Simulation summary

Calculations on Sc2RhPt in P4/mmm with r²SCAN yield a product of resistivity and electron mean free path along the least favourable axis of 12.2 ×10⁻¹⁶ Ω m². With r²SCAN, we obtain for Pb2TiSnO6 in Pmm2 a formation energy per atom of -2.05 eV atom⁻¹.